Q: What does SevenNet-0 (machine-learned potential) give for Ba3Al2HfO8 in Cm?
A: The unit-cell volume (Z = 2) is 387.5 Å³.

Task: estimate the HSE result for Sn2CuAg in P4/mmm.
Answer: cell volume 81.46 Å³ and number of formula units Z 1

Q: What does r²SCAN give for Au3Ba6Sb2As in Immm?
A: The volume of the conventional unit cell (24 atoms) is 817.1 Å³.

Task: estimate the r²SCAN result for LiPuAsO in P4/nmm.
Answer: cell volume (Z = 2) 133.7 Å³ and volume per atom 16.71 Å³

Q: What does r²SCAN+rVV10 give for MnUSbN in P4/nmm?
A: The unit cell volume (Z = 2) is 153.1 Å³ and the volume per atom is 19.14 Å³.

Task: estimate the PET-MAD-S 1.6 (machine-learned potential) result for LaCsO2 in R3m.
Answer: unit cell volume (hexagonal axes, 12 atoms) 253.6 Å³ and volume per atom 21.13 Å³

Task: estimate the GGA-PBE result for tetragonal CoLa2O4 in I4/mmm.
Answer: unit cell volume (14 atoms) 187.6 Å³ and volume per atom 13.40 Å³

Q: What does GFN1-xTB (tight binding) give for GaAl2As3 in Imm2?
A: The unit cell volume (12 atoms) is 269.2 Å³.

Task: estimate the GGA-PBE result for In6PAs5 in P3m1.
Answer: unit cell volume 349.2 Å³, number of atoms in the cell 12 and volume per atom 29.10 Å³

Q: What does r²SCAN+rVV10 give for CdMgNd2Fr2Po6 in P3m1?
A: The volume of the conventional unit cell (12 atoms) is 505.1 Å³.

Task: estimate the GGA-PBEsol result for SnSi7C8 in Cm.
Answer: unit-cell volume (32 atoms) 352.4 Å³ and volume per atom 11.01 Å³

Task: estimate the GGA-PBEsol result for In2PAs in P3m1.
Answer: conventional cell volume 320.9 Å³ and number of formula units Z 3